TaPO5 [P4/nmm, tetragonal] / r2SCAN+D3(BJ) / average electronic part of the relative permittivity 3.716 / direction-averaged n(0) 1.928 / optical anisotropy Δn (n_e − n_o) 0.053